First-principles data

Crystal	Space group	Case	Theory	Result
ZrRuSi	P-62m	-	DFT (r2SCAN)	power reflection coefficient at 589 nm 54.00 %; n(589 nm) 4.288; extinction coefficient at 589 nm 3.054; n(193 nm) 1.772; extinction coefficient at 193 nm 1.797
SnInCu6	No. 187	with the lattice vectors of Ag6InSn	DFT-PBEsol	power reflection coefficient at 589 nm 70.72 %; n(589 nm) 1.491; extinction coefficient at 589 nm 3.763; n(193 nm) 0.763; extinction coefficient at 193 nm 1.765
NiAuSn4	P4/mmm	on the lattice of NiAuIn4	DFT-PBEsol	power reflection coefficient at 589 nm 69.49 %; n(589 nm) 2.443; extinction coefficient at 589 nm 4.492; n(193 nm) 0.935; extinction coefficient at 193 nm 2.230
GaAlV6	No. 38	-	DFT-PBEsol	power reflection coefficient at 589 nm 55.97 %; n(589 nm) 3.968; extinction coefficient at 589 nm 3.371; n(193 nm) 1.499; extinction coefficient at 193 nm 2.063
GaCuZn2Se4	No. 38	-	DFT (r2SCAN)	power reflection coefficient at 589 nm 23.80 %; n(589 nm) 2.822; extinction coefficient at 589 nm 0.454; n(193 nm) 2.325; extinction coefficient at 193 nm 2.283
In3Pd2RhY2La	No. 38	-	WC	power reflection coefficient at 589 nm 49.46 %; n(589 nm) 2.941; extinction coefficient at 589 nm 2.783; n(193 nm) 1.235; extinction coefficient at 193 nm 1.773
SrO4	C2/c	-	DFT (r2SCAN)	power reflection coefficient at 589 nm 87.54 %; n(589 nm) 0.042; extinction coefficient at 589 nm 0.498; n(193 nm) 1.585; extinction coefficient at 193 nm 0.277
ZrPdF6	No. 148	at 1.5 GPa	DFT-PBEsol	power reflection coefficient at 589 nm 4.051 %; n(589 nm) 1.504; extinction coefficient at 589 nm 0.010; n(193 nm) 1.519; extinction coefficient at 193 nm 0.150
AlPd8	No. 12	with the lattice vectors of Au8Al	DFT (r2SCAN)	power reflection coefficient at 589 nm 64.24 %; n(589 nm) 2.095; extinction coefficient at 589 nm 3.723; n(193 nm) 1.014; extinction coefficient at 193 nm 1.342
SnSc2ZnO6	No. 146	-	HSE06+BSE	power reflection coefficient at 589 nm 12.81 %
Ag2Ba	No. 191	-	v2-sregTM	power reflection coefficient at 589 nm 61.88 %; n(589 nm) 1.563; extinction coefficient at 589 nm 3.136; n(193 nm) 0.985; extinction coefficient at 193 nm 1.343
CdGeSe	P3m1	-	mBEEF	power reflection coefficient at 589 nm 69.08 %; n(589 nm) 3.221; extinction coefficient at 589 nm 4.884; n(193 nm) 0.908; extinction coefficient at 193 nm 1.790
Rb2TeO2F4	No. 87	uniaxial strain ε = -2.25% along [100]	DFT (r2SCAN)	power reflection coefficient at 589 nm 4.575 %; n(589 nm) 1.544; extinction coefficient at 589 nm 0.000; n(193 nm) 1.891
Hf2P3	No. 63	-	DFT (r2SCAN)	power reflection coefficient at 589 nm 45.31 %; n(589 nm) 3.050; extinction coefficient at 589 nm 2.430; n(193 nm) 1.912; extinction coefficient at 193 nm 2.362
Cu2ZrSi	No. 194	-	DFT (r2SCAN)	power reflection coefficient at 589 nm 55.54 %; n(589 nm) 4.428; extinction coefficient at 589 nm 3.221; n(193 nm) 1.762; extinction coefficient at 193 nm 2.352